Crystal; Symmetry; Case; Theory; Remark; Result
GaCu2Pd6; Fmmm, orthorhombic; -; r2SCAN meta-GGA; -; "number of 4p electrons per gallium atom in filled states 2.1; band center ε_4p − EF of occupied Ga states -4.04 eV"
Mo0.375W0.625O3; P2_1/c, monoclinic; randomly substituted solid solution; r2SCAN meta-GGA; -; V/N 13 A^3/atom
Ag2CdSiTe4; I-42m; P on Si's site; r2SCAN+rVV10 with HSE06 band edges; -; "E(+/0) - E_VBM 0.53 eV; E_CBM - E(+/0) 0.58 eV; E(0/-) - E_VBM 0.93 eV; E_CBM - E(0/-) 0.18 eV"
B19 IrW; -; -; PBEsol + spin-orbit coupling; -; ρ(300 K) 13 μΩ-cm
RuTaSb; F-43m, cubic; -; r2SCAN meta-GGA; -; "electron Fröhlich coupling constant 0.262; electron polaron binding energy 9.1 meV; effective mass of the electron polaron 0.34 m₀; hole Fröhlich parameter αh 0.376; polaron binding energy for holes 13 meV; polaron mass for holes 0.74 m₀"
P42/nmc HfO2(100) on P42/mnm MgH2(110); -; -; r2SCAN+rVV10 with HSE06 band edges; -; "valence band step from MgH2 to HfO2 -0.87 eV; conduction band step from MgH2 to HfO2 0.55 eV"
BeTe; P6_3mc, hexagonal; Sb_Te; r2SCAN+rVV10, against HSE06's band edges; -; "acceptor ionization energy 0.57 eV; trap depth of the deepest defect level, relative to the nearest band edge 0.57 eV; acceptor-related photoluminescence band maximum ħω_max 2.06 eV; classical carrier capture barrier ΔEb 4.28 eV"
In3Sc5N8; P4mm, tetragonal; -; r2SCAN50; -; "calculated widest gap in the density of states around EF 3.907 eV; calculated energy separation between the highest filled and lowest empty states 3.907 eV"
WNb2Zr; P4/mmm, tetragonal; -; r2SCAN meta-GGA; -; "bandwidth of hyperbolic dispersion 0.00 eV; average interband dielectric loss factor ε″ over the 800–2500 nm band 38"
VAu3SSe3; R3m, rhombohedral; -; MS2; -; calculated band gap 0.5 eV
film of fcc copper(100) on cubic magnesium sulfide (100); -; -; r2SCAN+rVV10; -; "closest atomic contact across the interface 2.59 angstrom; dipole-induced potential shift at the interface 1.44 eV"
CoCuGeS4; Imma, orthorhombic; at T = 600 K; r2SCAN meta-GGA; -; "cubic anharmonicity of the forces at classical thermal amplitudes as a percentage of the harmonic term 21; percentage contribution of four-phonon processes to the scattering of heat-carrying phonons 10; coherences' conductivity κC as a percentage of total lattice thermal conductivity 5"
Yb2CoS2O14Te2; P-1, triclinic; -; r2SCAN+U; -; "main component Vzz of the EFG tensor at Co 10.5 ×10²¹ V/m²; Co-site field-gradient asymmetry parameter 0.44; abs(CQ) for Co 106 MHz; frequency of the uppermost Co NQR line 22.3 MHz; main component Vzz of the EFG tensor at Te -48.8 ×10²¹ V/m²; Te-site field-gradient asymmetry parameter 0.16"
SrCs2H2F2; I4/mmm, tetragonal; -; r2SCAN+rVV10; -; formation energy -1.9 eV atom⁻¹
PuCu2Li2S4; C2/m, monoclinic; -; r2SCAN meta-GGA; -; V/N 19 A^3/atom
VMg3Se4; Pm-3m, cubic; -; r2SCAN+rVV10; -; "density ρ 4.58 g cm⁻³; energy above the lowest-energy combination of other phases 34 meV per atom; cohesive energy of the solid 3.99 eV atom⁻¹"
Bi2S2Te; R-3m, rhombohedral; atomically thin sheet, 1 layer thick; HSE06+BSE; -; "lowest direct exciton binding energy 0.294 eV; lowest dipole-allowed exciton energy 1.613 eV"
Rh2O3(II)-type Ga2O3; -; (010) in-plane biaxial strain of -0.5%; DFT (PBEsol); -; frequency of the lowest Γ-point optical mode (negative values denote imaginary frequencies) 135.2 1/cm
amorphous SiO2/HfO2 with a mixed-oxide dipole layer (75% Y, 25% Sc); -; -; r2SCAN meta-GGA; a learned potential made the glass; "gate threshold voltage shift -0.371 V; thickness increment Δt 2.42 angstrom; formation energy per cation from the crystalline oxide 0.015 eV"
CoMo2Ge; F-43m, cubic; -; DFT (PBEsol); -; V/N 14 A^3/atom
AlZnPt6; P4/mmm, tetragonal; -; r2SCAN meta-GGA; -; "Pt-5d N(EF) per eV per Pt atom 0.81; Zn-3d N(EF) per eV per Zn atom 0.013; Al-3p N(EF) per eV per Al atom 0.10"
Pa4RaO10; I4/mmm, tetragonal; -; r2SCAN meta-GGA; -; net magnetic moment μ 0.0 μB per atom
AuAlSe2; I-42m; -; r2SCAN+rVV10; -; CBM effective mass 0.48 m₀
AuVNb2; Ama2, orthorhombic; -; SevenNet-0 (machine-learned potential); -; frequency of the lowest Γ-point optical mode (negative values denote imaginary frequencies) 76.56 1/cm
C15H15ClO6; P21; -; r2SCAN + spin-orbit coupling; -; "valence-band spin-splitting energy 0.00 meV; spin splitting of the conduction band 0.00 meV"
Zn2Pd3Hf2; C2/m, monoclinic; -; r2SCAN meta-GGA; -; elastic constant C46 2.3 GPa
C6H2B2Cl2Se4; P-1, triclinic; (001) in-plane biaxial strain of -3%; PET-OMAD-S+D3(BJ) (machine-learned potential); -; V/N 17 A^3/atom
Al5AuNiLa; Imm2, orthorhombic; -; r2SCAN meta-GGA; -; "ωp 4.61 eV; root-mean-square Fermi velocity 7.22 ×10⁵ m/s; ρ0 × λ 17.3 ×10⁻¹⁶ Ω m²; lowest Drude plasma frequency 4.28 eV; largest intraband plasma frequency 4.94 eV; resistivity–mean free path product along the best axis 15.5 ×10⁻¹⁶ Ω m²"
Fe6Mn2Ta; Imm2, orthorhombic; -; r2SCAN meta-GGA; -; "maximum on-site magnetic moment 4.09 μ_B; magnetisation μ0M 1.65 T; absolute value of the spin polarization at EF 43 %; energy advantage of parallel spin alignment over the best alternative arrangement -13 meV per magnetic atom"
CoSr3N3; P6_3/m, hexagonal; at T = 600 K; r2SCAN meta-GGA; -; "frequency at 50% cumulative lattice thermal conductivity 47 1/cm; frequency at 90% cumulative lattice thermal conductivity 130 1/cm"
Pd4MgSc2Y; R-3m, rhombohedral; -; r2SCAN meta-GGA; -; V/N 18 A^3/atom
tetragonal barium titanate (100) covered by B1 lithium fluoride (100); -; -; r2SCAN+rVV10 with HSE06 band edges; -; "valence band step from BaTiO3 to LiF -2.59 eV; conduction band step from BaTiO3 to LiF 5.98 eV"